r2SCAN gives CaHF (P4/nmm) a unit cell volume of 80.16 Å³ and a number of atoms in the cell of 6.
PET-OMat-S (machine-learned potential) gives Au3Sn (Cmcm, no. 63) (remark: doubtful: it relaxed to a cell whose proportions differ from the given one's by over 8%) a unit cell volume of 331.3 Å³ and a number of atoms in the cell of 16.